First-principles data

Formula  Space group  Method  Remark  Result
rhombohedral Mg<sub>4</sub>Ti<sub>2</sub>SiGeO<sub>12</sub>  R3  SevenNet-l3i5+D3(BJ) (machine-learned potential)  -  conventional cell volume (hexagonal axes, 60 atoms) 590.2 Å³; volume per atom 9.836 Å³
rhombohedral Ni<sub>2</sub>Al<sub>5</sub>  R-3m  GGA-PBE  -  unit cell volume (hexagonal axes, 21 atoms) 299.8 Å³
trigonal AlCl₃  P321, trigonal  GGA-PBE  -  conventional cell volume 266.7 Å³; number of formula units Z 3
orthorhombic LaZnNS  Cmc2<sub>1</sub>  HSE  -  unit cell volume (Z = 4) 281.3 Å³
cubic V<sub>2</sub>WFe  Fm-3m  MACE-MPA-0 (machine-learned potential)  -  unit cell volume (Z = 4) 214.3 Å³
rhombohedral Sn<sub>3</sub>AsO<sub>4</sub>F<sub>3</sub>  R3  GGA-PBEsol  -  unit cell volume (hexagonal axes) 596.1 Å³; number of formula units Z 3; volume per atom 18.06 Å³
orthorhombic HfNiSi<sub>2</sub>  Pmm2  GGA-PBEsol  -  unit-cell volume 231.6 Å³; number of atoms in the cell 16; volume per atom 14.48 Å³
W2MoSi6  Fmmm  PET-MAD-S 1.6 (machine-learned potential)  -  unit-cell volume (Z = 4) 479.1 Å³
trigonal PbWS<sub>2</sub>Se<sub>2</sub>  P-3m1  rev-vdW-DF2  -  conventional cell volume 133.4 Å³; number of formula units Z 1
hexagonal NbCrSi  P-62m  PET-OMat-S (machine-learned potential)  -  volume of the conventional unit cell 127.7 Å³; number of formula units Z 3
tetragonal UNp<sub>3</sub>N<sub>4</sub>  I4/mmm  r²SCAN  -  volume of the conventional unit cell 238.1 Å³; number of atoms in the cell 16
orthorhombic B₄Ba₂CoIr₂Rh  C222  r²SCAN+rVV10  -  cell volume V 336.6 Å³; number of atoms in the cell 20
trigonal BaScPt<sub>2</sub>Ga<sub>2</sub>  P-3m1  r²SCAN  -  unit cell volume 131.5 Å³; number of formula units Z 1
tetragonal CsLiSe  P4/nmm  GGA-PBEsol  -  unit-cell volume 168.9 Å³; number of atoms in the cell 6
orthorhombic PtNiAl<sub>2</sub>  Pmn2<sub>1</sub>  PET-OMAD-S (machine-learned potential)  -  volume of the unit cell (Z = 2) 108.5 Å³; volume per atom 13.56 Å³
B1 yttrium mononitride  -  GGA-PBE  -  unit cell volume (8 atoms) 118.0 Å³
zinc-blende SnGe  -  GGA-PBE  -  volume of the conventional unit cell 241.2 Å³; number of formula units Z 4
monoclinic NiPd<sub>3</sub>Au<sub>3</sub>In<sub>2</sub>  Cm  HSEsol  -  unit cell volume (18 atoms) 285.5 Å³
hexagonal Eu<sub>2</sub>Co<sub>12</sub>P<sub>7</sub>  P-6  PBE+U  -  unit cell volume 257.9 Å³; number of formula units Z 1
ScPd  Pm-3m  BLYP  -  unit cell volume (2 atoms) 37.80 Å³
trigonal Mg<sub>4</sub>W<sub>3</sub>Mo<sub>3</sub>O<sub>16</sub>  P3m1  r²SCAN  -  unit cell volume 285.7 Å³; number of formula units Z 1
tetragonal CrAg<sub>8</sub>  I4/mmm  MACE-MPA-0 (machine-learned potential)  -  volume of the unit cell 322.4 Å³; number of formula units Z 2; volume per atom 17.91 Å³
rhombohedral MnScSe<sub>3</sub>  R-3  r²SCAN  -  conventional cell volume (hexagonal axes, Z = 6) 679.2 Å³
Th7Rh3  P63mc  HSE06+D3  -  volume of the unit cell (20 atoms) 510.8 Å³; volume per atom 25.54 Å³
ScGeTe3  P-31m  rev-vdW-DF2  -  unit cell volume (10 atoms) 308.5 Å³
tetragonal MnRhPt<sub>2</sub>  P4/mmm  r²SCAN  -  unit-cell volume 58.16 Å³; number of atoms in the cell 4
trigonal Sn<sub>2</sub>Pb<sub>5</sub>Si  P3m1  HSEsol  -  unit cell volume 284.2 Å³; number of atoms in the cell 8
monoclinic Rb<sub>2</sub>B<sub>2</sub>SeS<sub>5</sub>  P2<sub>1</sub>  GGA-PBEsol  -  unit cell volume 468.5 Å³; number of atoms in the cell 20
alpha-N  Pa-3  HSE06+D3  doubtful: two programs disagree under rev-vdW-DF2  cell volume V (8 atoms) 170.6 Å³
trigonal InAlSb<sub>2</sub>  P3m1  r²SCAN  -  cell volume V 387.4 Å³; number of formula units Z 3; volume per atom 32.28 Å³
orthorhombic ErNbO₄  Cmmm, orthorhombic  MACE-MPA-0 (machine-learned potential)  -  conventional cell volume 161.6 Å³; number of atoms in the cell 12
tetragonal HfTi<sub>4</sub>C<sub>5</sub>  I4/m  MACE-MPA-0 (machine-learned potential)  -  volume of the conventional unit cell 214.6 Å³; number of formula units Z 2